Crystal & Symmetry & Case & Theory & Result \\
\hline
HNiTe$_{2}$ & Pmn2$_{1}$, No. 31 & - & PBEsol+DMFT & largest long-lived d-shell local moment in the paramagnetic state 0.054 μB; largest instantaneous d-shell magnetic moment 0.910 μB; quasi-particle mass in units of the bare band mass 1.091 \\
TiZr$_{2}$NaF$_{11}$ & C2/m, No. 12 & neutral native Ti interstitial, periodic cell with 30 atoms & PBEsol+DMFT & largest long-lived d-shell local moment in the paramagnetic state 1.965 μB; largest instantaneous d-shell magnetic moment 2.040 μB \\
Co$_{3}$Ir$_{3}$W$_{2}$ & P$\bar{6}$m2, No. 187 & +1.5% (11$\bar{2}$0) biaxial strain, out-of-plane dimension fixed & PBEsol+DMFT & largest long-lived d-shell local moment in the paramagnetic state 0.363 μB; largest instantaneous d-shell magnetic moment 1.512 μB; quasi-particle mass in units of the bare band mass 1.492 \\
Fe7Co & Pmmm & - & PBEsol+DMFT & largest long-lived d-shell local moment in the paramagnetic state 2.161 μB; largest instantaneous d-shell magnetic moment 2.543 μB \\